1. A15 IrNb3, Sb(Ir) defect, 12.5% Sb: r²SCAN cell parameter a 5.165 Å, avg. dopant–NN distance (12 neighbors) 2.918 Å, ΔV/V (per-atom volumes) 0.879 %
2. silver cobalt indium telluride AgCo2InTe6 (P2_1): r2SCAN+rVV10 E_form -0.16 eV per atom